Computed values

Ir2NiCuAl4 (space group Amm2) by PBEsol => conventional cell volume 206.6 Å³, number of formula units Z 2
CaPd2As2 (space group I4/mmm) by r2SCAN => conventional cell volume (10 atoms) 189.6 Å³
Cr3B2 (space group No. 127) by PBEsol => conventional cell volume (Z = 2) 86.90 Å³, volume per atom 8.690 Å³
Ra2LaBiO6 (space group No. 148) by PBEsol => conventional cell volume (hexagonal axes, Z = 3) 518.4 Å³